Computed values

formula & space group & functional & result \\
\hline
HgPbF6 & R-3 & r²SCAN+rVV10 & cell volume (hexagonal axes, 24 atoms) 366.1 Å³ \\
cubic titanium dioxide & Fm$\bar{3}$m, No. 225 & GGA-PBEsol & cell volume 109.6 Å³; number of formula units Z 4 \\
monoclinic Bi$_2$Te$_2$Se & P2$_1$/m, No. 11 & GGA-PBEsol & cell volume (Z = 2) 321.9 Å³ \\
Ti2O3 & Cm & r²SCAN+U & cell volume 220.8 Å³; number of atoms in the cell 20 \\
chalcopyrite ZnGeAs2 & I-42d & GGA-PBE & cell volume 375.9 Å³; number of formula units Z 4 \\
Ir2CoAl3 & C2/m & GGA-PBEsol & cell volume (24 atoms) 306.5 Å³; volume per atom 12.77 Å³ \\
hexagonal Pd$_6$Si$_2$Ge & P$\bar{6}$, No. 174 & GGA-PBEsol & cell volume 127.4 Å³; number of formula units Z 1 \\
LaMg6Sn2 & P4/mmm & r²SCAN & cell volume (Z = 1) 224.3 Å³ \\
VW & Pm-3m & r²SCAN & cell volume (Z = 1) 28.82 Å³ \\
cubic LiAgS (lithium silver sulfide) & F$\bar{4}$3m, No. 216 & HSEsol & cell volume 206.8 Å³; number of formula units Z 4 \\
tetragonal YScRh$_2$Te$_2$ (yttrium scandium rhodium telluride) & P$\bar{4}$m2, No. 115 & PET-OMat-S (machine-learned potential) & cell volume (Z = 1) 132.0 Å³ \\
sulvanite (Cu$_3$VS$_4$) & - & r²SCAN+rVV10 & cell volume (Z = 1) 152.0 Å³ \\
beta-cristobalite-like carbon dioxide & - & RPBE & cell volume (12 atoms) 96.29 Å³; volume per atom 8.024 Å³ \\
hexagonal V$_4$Pd$_3$ intermetallic & P6/mmm, No. 191 & HSE06 & cell volume 99.48 Å³; number of atoms in the cell 7 \\
rhombohedral CdInAlO$_4$ (cadmium indium aluminum oxide) & R3m, No. 160 & GGA-PBE & cell volume (hexagonal axes) 265.5 Å³; number of atoms in the cell 21 \\
α-strontium aluminate & - & GGA-PBE & cell volume 395.9 Å³; number of atoms in the cell 28 \\